Calculated properties

Compound  Symmetry  Case  Method  Result  experiment
ilmenite-type SnZnO3  R-3, no. 148  -  DFT-HSE06  lattice constant a 5.293 angstrom; c 14.12 angstrom  a = 5.284, c = 14.091 Å (ilmenite, powder X-ray diffraction)
Mg5Ag6Al  C2/m  -  DFT-r2SCAN  lattice constant a 8.009 angstrom; length of lattice vector b 13.94 angstrom; c 4.645 angstrom  -
ordered Cd0.5Hg0.5S  R-3m, no. 166  -  DFT-r2SCAN  lattice constant a 4.107 angstrom; c 21.79 angstrom  -
Ta5Sb  Cmmm, no. 65  pressure: 0.5 GPa  DFT-r2SCAN  lattice constant a 4.588 angstrom; length of lattice vector b 13.61 angstrom; c 3.537 angstrom; crystal density 15.43 g cm⁻³; avg. NN distance r_NN 2.856 angstrom; average of the 12 shortest interatomic distances from the Ta site 3.000 angstrom  -